Computed values

r2SCAN+D3(BJ) run on Cu2 Hf1 Mg1 Te4 [I-42m] finished: lowest optical phonon at the zone centre (negative if imaginary) = 43.44 cm⁻¹
r2SCAN+rVV10 with HSE06 band edges run on TaN (10-11) (P-62m) on a CdCN2 (01-12) (R-3m) substrate (remark: this method failed a lab check: a barrier's change between two metals on one substrate) finished: electron barrier = 1.78 eV, hole barrier = 1.81 eV
r2SCAN+U run on Fe2 Ir1 O9 Sr3 [C2/m] finished: mean Bader basin volume (Sr) = 15.6 Å³, mean Bader basin volume (Fe) = 7.3 Å³, mean Bader basin volume (Ir) = 10.3 Å³, mean Bader basin volume (O) = 12.3 Å³
r2SCAN run on La1 Sc2 Zr1 [R3m] finished: electrons per atom (filled shells, La 5d) = 2.7, band centre from the Fermi level (filled shells, La 5d) = -1.12 eV, electrons per atom (filled shells, La 4f) = 0.1, band centre from the Fermi level (filled shells, La 4f) = -0.58 eV, electrons per atom (filled shells, Sc 3d) = 1.7, band centre from the Fermi level (filled shells, Sc 3d) = -0.89 eV
HSE06 with spin–orbit coupling run on Ag1 Cs2 Nb1 S4 [Fddd], p-type transport finished: highest power factor over relaxation time (300 K) = 16 ×10¹⁰ W/(m K² s), highest power factor over relaxation time (600 K) = 28 ×10¹⁰ W/(m K² s), highest power factor over relaxation time (900 K) = 37 ×10¹⁰ W/(m K² s)
r2SCAN run on Mo2N3 [Cm] finished: absorption of a small sphere in water (400 to 700 nm) = 7.5 μm²/μm³, absorption of a small sphere in water (700 to 1350 nm) = 2.2 μm²/μm³
r2SCAN with HSE06 band edges run on BeGeAs2 [I-42d], As vacancy, in the growth that favours it most finished: formation energy with Fermi level at valence band top (charge +1) = 2.08 eV, formation energy with Fermi level at valence band top (charge 0) = 2.20 eV, formation energy with Fermi level at valence band top (charge -1) = 2.78 eV
r2SCAN with HSE06 band edges run on HfTiO4 [P2/c], N on O's site, site 4g at 0.25 0.44 0.99 (remark: further charges may be stable) finished: transition level above valence band (+3/-1) = 1.85 eV, transition level below conduction band (+3/-1) = 2.98 eV
r2SCAN run on ScPd5 [P-62m] finished: width of hyperbolic range = 0.00 eV, mean interband ε2 from 800 to 2500 nm = 31
Ziman's formula (on r2SCAN's electron-phonon coupling, with PBEsol's spin-orbit correction) run on A15 Zr3Au finished: rise of the phonon-limited resistivity with temperature at 300 K in r2SCAN, with any correction for spin-orbit coupling = 0.355 % per K
r2SCAN run on Ag1 Ga3 La1 [I-4m2] finished: mean Bader charge (La) = 1.48 e, mean Bader charge (Ag) = -0.57 e, mean Bader charge (Ga) = -0.30 e
r2SCAN+rVV10 with HSE06 band edges run on Mg (0001) (P6_3/mmc) on a BN (0001) (P6_3/mmc) substrate (remark: this method failed a lab check: a barrier's change between two metals on one substrate) finished: electron barrier = 2.36 eV, hole barrier = 3.16 eV